PET-OMat-S (machine-learned potential) run on Al1 Bi2 Ga1 N5 Sc1 [Cm] finished: cell volume V = 303.1 Å³, number of formula units Z = 2, volume per atom = 15.16 Å³